{"formula": "monoclinic WK₄O₄Te", "sg": "#6", "xc": "r2SCAN+rVV10", "cell volume V [Å³]": 246.1, "number of formula units Z": 1}
{"formula": "monoclinic C₃H₆CdO₆", "sg": "#15", "xc": "r2SCAN+rVV10", "cell volume V [Å³]": 1234, "number of formula units Z": 8}
{"formula": "monoclinic double perovskite HfMgLa₂O₆", "xc": "hybrid DFT (HSE06)", "cell volume V (Z = 2) [Å³]": 262.6}
{"formula": "CsRbSr2As2", "sg": "P4mm", "xc": "PET-MAD-S 1.6 (machine-learned potential)", "cell volume V [Å³]": 243.2, "number of formula units Z": 1}
{"formula": "monoclinic Co₂MnTaAs₂", "sg": "#11", "xc": "DFT-PBE", "cell volume V [Å³]": 161.8, "number of atoms in the cell": 12}
{"formula": "Ba5SrTi4O14", "sg": "Amm2", "xc": "DFT (r2SCAN)", "cell volume V [Å³]": 675.2, "number of formula units Z": 2}
{"formula": "D019 SnTi₃", "xc": "PET-MAD-S 1.6 (machine-learned potential)", "cell volume V (Z = 2) [Å³]": 143.8, "volume per atom [Å³]": 17.98}
{"formula": "monoclinic Bi₂Se₅", "sg": "#12", "xc": "DFT (LDA)", "cell volume V (Z = 2) [Å³]": 368.2}
{"formula": "tetragonal PdLiH", "sg": "#123", "xc": "DFT-PBEsol", "cell volume V [Å³]": 29.22, "number of atoms in the cell": 3, "volume per atom [Å³]": 9.740}
{"formula": "InMnVH6", "sg": "P312", "xc": "DFT (LDA)", "remark": "doubtful", "cell volume V (Z = 1) [Å³]": 85.56}
{"formula": "tetragonal NiNb₂", "sg": "#140", "xc": "hybrid DFT (HSE06)", "cell volume V (12 atoms) [Å³]": 185.0, "volume per atom [Å³]": 15.41}
{"formula": "Li13Zn5Si2", "sg": "R3m", "xc": "DFT-PBE", "cell volume V (hexagonal axes) [Å³]": 902.4, "number of atoms in the cell": 60, "volume per atom [Å³]": 15.04}
{"formula": "monoclinic KZn₄B₃O₉", "sg": "#13", "xc": "DFT-PBE", "cell volume V [Å³]": 452.9, "number of formula units Z": 2}
{"formula": "trigonal Sr₃P₂S₈", "sg": "#147", "xc": "r2SCAN+rVV10", "cell volume V [Å³]": 305.5, "number of formula units Z": 1}
{"formula": "pyrite-type silicon diarsenide", "sg": "#205", "xc": "MS2", "cell volume V [Å³]": 212.6, "number of atoms in the cell": 12}
{"formula": "NaCl-type thulium bismuthide", "xc": "DFT (r2SCAN)", "cell volume V (8 atoms) [Å³]": 241.7, "volume per atom [Å³]": 30.21}